Computed values

compound; space group; method; result
cubic LaYIrPd; No. 216; r²SCAN; "dNN(La–Ir) 3.07 Å; dNN(Y–Ir) 3.07 Å; dNN(Y–Pd) 3.07 Å"
YAg5S4; Immm; r²SCAN; "dNN(Ag–S) 2.53 Å; dNN(Y–S) 2.76 Å"
Sc3TaPd12; P4/mmm; r²SCAN; "nearest-neighbour spacing d(Pd–Pd) 2.74 Å; dNN(Ta–Pd) 2.74 Å; dNN(Sc–Pd) 2.75 Å"
tetragonal Ba5InI4; No. 87; r2SCAN+rVV10; "dNN(Ba–In) 3.38 Å; dNN(Ba–I) 3.52 Å"
monoclinic Na3LiNp2N6; No. 12; r²SCAN; "dNN(Np–N) 1.97 Å; dNN(Li–N) 2.32 Å; dNN(Na–N) 2.45 Å"
hexagonal Sm2Fe12P7; No. 174; r²SCAN; "dNN(Fe–P) 2.19 Å; dNN(Sm–P) 2.89 Å"
tetragonal Pt9GaSn2; No. 123; r²SCAN; "dNN(Pt–Ga) 2.76 Å; nearest-neighbour spacing d(Pt–Pt) 2.76 Å; dNN(Pt–Sn) 2.82 Å"
tetragonal LaPt2Zn9; No. 141; r²SCAN; "dNN(Pt–Zn) 2.59 Å; dNN(La–Zn) 3.31 Å"